Simulation summary

| formula | space group | theory | result |
|---|---|---|---|
| BiO2 | I41/amd, no. 141 | r2SCAN+D4 | unit-cell volume 395.3 Å³; number of atoms in the cell 24 |
| LaAlCO | P4/nmm, no. 129 | r2SCAN meta-GGA | unit-cell volume (8 atoms) 121.2 Å³ |
| Ti3SnC | P4/mbm, no. 127 | r2SCAN meta-GGA | unit-cell volume (10 atoms) 151.4 Å³ |
| Au2CuInSn | P3m1, no. 156 | PET-OMAD-S (machine-learned potential) | unit-cell volume 96.85 Å³; number of atoms in the cell 5 |
| Y2InN | Cmcm, no. 63 | GGA-PBEsol | unit-cell volume (16 atoms) 317.1 Å³; volume per atom 19.82 Å³ |
| MgZn4Te5 | I-4, no. 82 | r2SCAN+rVV10 | unit-cell volume 582.4 Å³; number of formula units Z 2 |
| Mg2NiCu | P4/mmm | DFT-LDA | unit-cell volume (Z = 1) 56.02 Å³ |
| MgCdSTe | R3m, no. 160 | SevenNet-0 (machine-learned potential) | unit-cell volume (hexagonal axes) 357.0 Å³; number of atoms in the cell 12 |
| VOF2 | P1 | r2SCAN+U | unit-cell volume (Z = 6) 299.3 Å³ |
| La4Lu2O9 | P3m1, no. 156 | r2SCAN meta-GGA | unit-cell volume 228.0 Å³; number of atoms in the cell 15 |
| Sc4TiN5 | Immm, no. 71 | GGA-PBEsol | unit-cell volume (20 atoms) 213.6 Å³ |
| Pt2PbSi2 | P63/mmc, no. 194 | r2SCAN+SOC | unit-cell volume 184.7 Å³; number of formula units Z 2; volume per atom 18.47 Å³ |
| KLiTaNbSe6 | R3 | SevenNet-0+D3(BJ) (machine-learned potential) | unit-cell volume (hexagonal axes) 726.0 Å³; number of atoms in the cell 30 |
| Y4Au3Li | P4/mmm, no. 123 | PET-OMat-S (machine-learned potential) | unit-cell volume 190.8 Å³; number of atoms in the cell 8 |
| MoNi2Si3 | R3m, no. 160 | PET-OMat-S (machine-learned potential) | unit-cell volume (hexagonal axes, 18 atoms) 250.2 Å³ |
| V5MnSi2 | P-4m2 | GGA-PBEsol | unit-cell volume 96.79 Å³; number of atoms in the cell 8 |